Calculated properties

r²SCAN gives monoclinic Fe₂O₆Sb in P2₁, No. 4 a conventional cell volume of 192.4 Å³, a number of formula units Z of 2 and a volume per atom of 10.69 Å³.
PET-OMAD-S (machine-learned potential) gives monoclinic I₄InO₁₂Rb in C2, No. 5 a conventional cell volume (36 atoms) of 608.4 Å³ and a volume per atom of 16.90 Å³.